{"formula": "Hf4PdGa", "sg": "I422", "xc": "r2SCAN", "calculated band gap [eV]": 0.00}
{"formula": "NaFe(SeO4)2", "sg": "C2/m, #12", "xc": "r2SCAN+U", "energy of formation [eV per atom]": -1.20}
{"formula": "Ti2InN", "sg": "P63/mmc", "xc": "r2SCAN", "highest mode slope [cm-1/GPa]": 5.0, "highest mode Gruneisen parameter": 1.31, "least Gruneisen parameter of modes from 50 cm-1": 1.0, "bulk modulus [GPa]": 151}
{"formula": "BaLaIr", "sg": "R-3m", "case": "193Ir Mössbauer spectrum", "xc": "r2SCAN+rVV10", "isomer shift against Ir metal (Ir) [mm/s]": 3.45}
{"formula": "Ba2MgInZn2Ga4", "sg": "C222", "case": "-1.5% biaxial strain in the (001) plane", "xc": "PBEsol", "lowest optical phonon at the zone centre (negative if imaginary) [cm⁻¹]": 54.81}
{"formula": "BaCaMnTe3(130) surface", "sg": "Cmcm, #63", "case": "top layer Mn, then Ba", "xc": "r2SCAN+rVV10", "moment within spheres of topmost atoms (Mn) [μB]": 4.26}
{"formula": "SrAg4As2", "sg": "R-3m, #166", "xc": "r2SCAN", "interband ε2 (3 eV)": 12, "interband ε2 (5 eV)": 7.9}
{"formula": "Ba3Ag11", "sg": "Immm, #71", "xc": "r2SCAN", "energy of formation [eV per atom]": -0.18}
{"formula": "Zr2Fe3Ga4", "sg": "Fmmm, #69", "xc": "r2SCAN", "shear modulus [GPa]": 67.6, "Young's modulus [GPa]": 173, "Poisson ratio": 0.28, "density [g/cm³]": 7.59, "hydrostatic bulk modulus [GPa]": 131, "universal anisotropy index": 1.2}
{"formula": "amorphous Si58Y30B12 oxide", "xc": "r2SCAN+rVV10", "remark": "a learned potential made the glass", "density [g/cm³]": 3.210, "Young's modulus [GPa]": 74.607, "mean coordination of the cations": 4.633, "mean bond length [Å]": 1.898, "formation energy [eV/atom]": -3.185}
{"formula": "CaAg5Zn2", "sg": "Immm, #71", "xc": "r2SCAN", "nearest neighbours (Ag–Zn) [Å]": 2.56, "nearest neighbours (Ca–Zn) [Å]": 3.13}
{"formula": "Cs2CuH4F10", "sg": "P21/c", "xc": "r2SCAN", "calculated least direct gap [eV]": 0.57}
{"formula": "alpha-trizinc divanadate", "case": "Ir-on-Zn substitution (Ir_Zn) (site 2 of 2), 1 of 6 replaced", "xc": "HSE06", "remark": "doubtful: it includes the strain energy of another functional's geometry", "substitution energy [eV]": 3.61}
{"formula": "cubic YIr2(100)/tetragonal Cu2ZnGeSe4(001)", "xc": "r2SCAN+rVV10", "shortest distance across [Å]": 2.53, "interface dipole [eV]": -1.34}
{"formula": "zinc monoxide", "sg": "Pm-3n, #223", "xc": "r2SCAN", "elastic constant (C11) [GPa]": 188, "elastic constant (C12) [GPa]": 86.2, "elastic constant (C44) [GPa]": 17.2}
{"formula": "HfTi2AlC", "sg": "P4/mmm, #123", "xc": "r2SCAN", "electrons per atom (filled shells, C 2p)": 3.4, "band centre from the Fermi level (filled shells, C 2p) [eV]": -3.86}
{"formula": "barium hexafluorostannate", "sg": "Cmme, #67", "xc": "r2SCAN", "energy of formation [eV per atom]": -3.30}
{"formula": "beta-calcium tetraborate(100) surface", "case": "top layer B, then 2 O, from the bulk band edges", "xc": "HSE06", "surface ionization energy [eV]": 9.08}
{"formula": "ScPd2Ge", "sg": "Fm-3m, #225", "xc": "PBEsol", "bulk modulus [GPa]": 146}
{"formula": "aurous iodide", "sg": "Cmcm, #63", "measured": "AuI (P42/ncm): formation enthalpy = 0 eV/atom (298 K)", "xc": "r2SCAN+D3(BJ)", "energy of formation [eV per atom]": -0.16}
{"formula": "magnesium germanium nitride", "sg": "I-42d, #122", "case": "interstitial H (H_i)", "xc": "DD-RSH-CAM", "transition level above valence band (+1/-1) [eV]": 3.79, "transition level below conduction band (+1/-1) [eV]": 0.83}
{"formula": "SmTbBr3", "sg": "C2/m, #12", "xc": "r2SCAN+rVV10 shifted to the HSE06 gap", "remark": "4f levels left out", "calculated onset above band gap [eV]": 0.13, "onset of direct absorption at 10 per μm [eV]": 1.41, "direct absorption at 589 nm [per μm]": 21, "efficiency of an ideal solar cell 0.5 μm thick by direct absorption [%]": 28.7}
{"formula": "In2B2As3Bi", "sg": "Fmm2, #42", "xc": "RPA@r2SCAN", "energy of formation [eV per atom]": 0.27}
{"formula": "CaPdTeO6", "sg": "P-31c, #163", "case": "calculated at 300 K", "xc": "r2SCAN", "lattice thermal conductivity [W/(m K)]": 13, "isotopically pure lattice thermal conductivity [W/(m K)]": 13, "lattice thermal conductivity in 100 nm grains [W/(m K)]": 8.4, "lattice thermal diffusivity [mm²/s]": 5.6, "isochoric heat capacity [MJ/(m³ K)]": 2.34, "heat capacity weighted anharmonic linewidth percent of frequency": 0.68}
{"formula": "W2Ni6Mg3Zn", "sg": "I4mm", "xc": "MACE-MPA-0 (machine-learned potential)", "volume [Å³ per atom]": 13.5}
{"formula": "Ag2CdGeTe4", "sg": "I-4, #82", "case": "conduction electrons", "xc": "r2SCAN + spin-orbit coupling", "remark": "The undoped crystal's own electrons and holes change the coefficient by 10 μV/K or more up to 10¹⁸ per cm³ at 600 K and up to 10¹⁹ at 900 K, and the second set's often at heavier doping and lower temperature too. Those values hang on the gap, and on giving electrons and holes the same relaxation time. r2SCAN usually makes a gap too narrow. HSE06 gives these bands a gap of 0.61 eV", "highest power factor over relaxation time (300 K) [×10¹⁰ W/(m K² s)]": 4.2, "highest power factor over relaxation time (600 K) [×10¹⁰ W/(m K² s)]": 12, "highest power factor over relaxation time (900 K) [×10¹⁰ W/(m K² s)]": 21}
{"formula": "SrCeSiO5", "sg": "C2/c, #15", "xc": "r2SCAN", "hole mass (at 7° from c) [m_e]": 1.1, "hole mass (along b) [m_e]": 8.4, "hole mass (at 7° from the normal to the bc plane) [m_e]": 13}
{"formula": "Al2O3 covered by Ru3Be", "xc": "r2SCAN with HSE06 band edges", "remark": "a learned potential made the glass; doubtful", "hole barrier [eV]": 4.019}
{"formula": "Ti4Si3Pd", "sg": "P4/mmm, #123", "xc": "vdW-DF3-opt1", "density of states within about 0.2 eV of the Fermi level [states/eV per atom]": 0.737}
{"formula": "MgTaRhIr", "sg": "I-4m2, #119", "xc": "r2SCAN", "elastic constant (C11) [GPa]": 317, "elastic constant (C12) [GPa]": 162, "elastic constant (C13) [GPa]": 181, "elastic constant (C33) [GPa]": 321, "elastic constant (C44) [GPa]": 118, "elastic constant (C66) [GPa]": 142}
{"formula": "Ca2CuIn", "sg": "P63/m, #176", "xc": "r2SCAN", "density [g/cm³]": 3.79, "energy above competing phases [meV/atom]": 101, "cohesive energy [eV/atom]": 2.89, "states at Fermi level [per eV per atom]": 0.43}
{"formula": "α-dibismuth trimolybdenum dodecaoxide", "case": "Nb-on-Mo substitution (Nb_Mo), atomic position 4e: 0.42, 0.65, 0.11", "xc": "DD-RSH-CAM", "remark": "further charges may be stable", "transition level above valence band (+2/-1) [eV]": 1.51, "transition level below conduction band (+2/-1) [eV]": 2.97}